Simulation summary

## TaI₂Br₂ (space group Immm, no. 71)
r2SCAN+rVV10 results
E_f: -0.8 eV atom⁻¹

## zircon-type VTmO₄, calculated at 600 K
r2SCAN meta-GGA results
cubic-to-harmonic force ratio in percent at classical thermal displacements: 19
four-phonon share of heat-carrying phonon scattering in per cent: 12
percentage contribution of tunneling to thermal conductivity: 13

## LaNiO2 (space group P4/mmm)
r2SCAN+U results
volume-normalized absorption cross section of a small nanosphere in water (400–700 nm): 7.9 μm²/μm³
volume-normalized absorption cross section of a small nanosphere in water (700–1350 nm): 6.7 μm²/μm³

## Pr₂O₂Se(0001) [P3̄m1] with a HfB₂(0001) [P6/mmm] overlayer
r2SCAN+rVV10 results
shortest interatomic distance across the interface: 2.13 Å
interface dipole potential step ΔV: 2.57 eV

## MoP (space group Pnma)
r2SCAN meta-GGA results
elastic stiffness constant C44: 92.4 GPa
elastic stiffness constant C55: 171 GPa
elastic stiffness constant C66: 151 GPa

## TlRbS (space group P3m1, no. 156)
HSE06 hybrid DFT results
calculated electronic band gap: 2.2 eV

## a-As₂₉Te₃₃Se₃₈ (at.%)
r2SCAN+rVV10 results
remark: a learned potential made the glass
dens.: 4.94 g/cm3

## F-43m SiC(110) on F-43m TiNiSn(110)
r2SCAN+rVV10 results
work of separation per unit area: 3.69 J/m^2
shortest interatomic distance across the interface: 2.18 Å
interface dipole potential step ΔV: 0.890 eV